Within GGA-PBE, Fe₄Mn₂Cs₃As₆ (space group Immm, #71) is found to have a mass per unit volume of 5.35 g/cm³, an E_hull (compound itself excluded from the hull) of -4 meV atom⁻¹, an atomization energy per atom of 3.48 eV/atom and a DOS(EF) of 0.61 per eV per atom. Within r2SCAN+U, Rb3ScCl6 (space group R-3m) (no spin) is found to have a mass per unit volume of 2.42 g/cm³. NaFeSe2 (space group C2/c) was studied in r2SCAN+rVV10, where its mass per unit volume equals 4.13 g/cm³ and its atomization energy per atom equals 3.63 eV/atom. Ca4Bi2Se2S5 (space group R-3m) was studied in r²SCAN, where its mass per unit volume equals 4.47 g/cm³ and its E_hull (compound itself excluded from the hull) equals 11 meV atom⁻¹.